First-principles data

| crystal | symmetry | system | theory | remark | result |
|---|---|---|---|---|---|
| (111)-oriented orthorhombic Al$_{6}$Ru surface | Cmcm | Al-terminated, with Al and 2 Al beneath | r2SCAN | - | γ$_{surf}$ 1.17 J/m^2 |
| tetragonal AgMgSb | I$\bar{4}$c2 | Sn atom occupying a Sb lattice site | HSE06 | - | charge-state transition level (0/-) referenced to the VBM 0.00 eV; charge-state transition level (0/-) under the CBM 0.30 eV |
| crystalline Tc/amorphous HfSiO$_{4}$ stack | - | - | r2SCAN | a learned potential made the glass; this method failed its lab check | effective work function 4.539 eV |
| HgP2 | R3m | (0001) surface, ending in P over P and Hg, from the bulk band edges | HSE06 | - | surface IP 5.36 eV |
| CdI2-type HfSe$_{2}$ | - | - | optB86b-vdW | - | lowest Γ-point phonon frequency excluding acoustic modes (imaginary reported as negative) 92.24 cm^-1 |
| cubic BeCr$_{2}$Se$_{4}$ | Fd$\bar{3}$m | - | r2SCAN | - | separation of the two highest valence bands in the VBM spin channel 0.00 eV |
| 4H-SiC | P63mc | Sc on Si's site next to a vacancy of Si | HSE06 | Sc_Si–v_Si(-1) can rearrange into a lower defect; Sc_Si–v_Si(-2) can rearrange into a lower defect; Sc_Si–v_Si can rearrange into a lower defect | charge-state transition level (-/2-) referenced to the VBM 1.99 eV; charge-state transition level (-/2-) under the CBM 1.15 eV |
| rhombohedral Al$_{2}$BaGe$_{2}$Li$_{2}$ | R$\bar{3}$m | - | r2SCAN | - | ε$_{2}$ at 0.5 eV excluding the intraband (Drude) term 0.80; ε$_{2}$ at 0.75 eV excluding the intraband (Drude) term 5.2; ε$_{2}$ at 1 eV excluding the intraband (Drude) term 13; ε$_{2}$ at 1.25 eV excluding the intraband (Drude) term 12; ε$_{2}$ at 1.5 eV excluding the intraband (Drude) term 12; ε$_{2}$ at 2 eV excluding the intraband (Drude) term 26 |